When Sb-121 Moessbauer spectrometry of Ba₂Sn₂Sb₃ (space group C2/m) is calculated with r2SCAN+rVV10, the ⟨δ⟩ relative to InSb is -0.64 mm/s.

We ran r2SCAN+rVV10 on the 121Sb Mössbauer spectrum of La6Sb3As2P (space group C2/m) and found that its ⟨δ⟩ relative to InSb is 1.00 mm/s.

When Sb-121 Moessbauer spectrometry of Ba₂MgAg₃Sb₄ (space group P4̄m2) is calculated with r2SCAN+rVV10, the ⟨δ⟩ relative to InSb is -0.02 mm/s.

When Sb-121 Moessbauer spectrometry of Sr₂AcPaSb₄ (space group P2/m) is calculated with r2SCAN+rVV10, the ⟨δ⟩ relative to InSb is 1.00 mm/s.